[r2SCAN meta-GGA] InB₄PSb₃As (P1): conventional cell volume = 181.5 Å³, number of formula units Z = 1, volume per atom = 18.15 Å³
[r2SCAN meta-GGA] intermetallic Cu₂Al₃ (P3̄m1): conventional cell volume (Z = 1) = 72.71 Å³
[r2SCAN+rVV10] Ga₃SbAs₂ (I4̄m2): conventional cell volume = 3805 Å³, number of formula units Z = 26, volume per atom = 24.39 Å³
[DFT (PBEsol)] intermetallic Sc₂CoIn (P4/mmm): conventional cell volume (4 atoms) = 72.84 Å³
[r2SCAN+rVV10] N₄H₄Cl₄ (P1̄): conventional cell volume (Z = 1) = 174.1 Å³
[MACE-MPA-0 (machine-learned potential)] ScNbO4 (Cmcm): conventional cell volume (24 atoms) = 354.9 Å³
[DFT (PBEsol)] intermetallic NbTa₃ (P4₂/mmc): conventional cell volume = 144.6 Å³, number of atoms in the cell = 8
[HSEsol] BeZnGe2Sb4 (I-42m): conventional cell volume = 416.8 Å³, number of atoms in the cell = 16
[r2SCAN meta-GGA] barium metagermanate (BaGeO₃) (P1̄): conventional cell volume = 545.4 Å³, number of formula units Z = 6
[r2SCAN+rVV10] zirconium titanium tungsten sulfide (ZrTiWS₇) (Pmma): conventional cell volume = 479.6 Å³, number of formula units Z = 2, volume per atom = 23.98 Å³
[DFT (PBEsol)] LiSbHf₂O₆ (I4̄2m): conventional cell volume (Z = 2) = 252.1 Å³
[r2SCAN meta-GGA] zirconium palladium oxide (Zr₄Pd₂O) (Fd3̄m): conventional cell volume = 1954 Å³, number of formula units Z = 16
[DFT (PBEsol)] AlGa₂B₂As₅ (Cm): conventional cell volume (20 atoms) = 376.9 Å³
[r2SCAN+D3(BJ)] TlAgBr₂Cl₂ (Cm): conventional cell volume (12 atoms) = 327.2 Å³
[OFR2] HfLaSrBaO₆ (Cm): conventional cell volume (Z = 2) = 316.7 Å³
[DFT (PBEsol)] intermetallic LaPtAu₂ (C2/c): conventional cell volume = 337.4 Å³, number of atoms in the cell = 16